magnesium lead sulfide MgPb<sub>4</sub>S<sub>5</sub> (R-3m) / DFT-PBEsol / unit cell volume (hexagonal axes) 721.1 Å³ / number of formula units Z 3 / volume per atom 24.04 Å³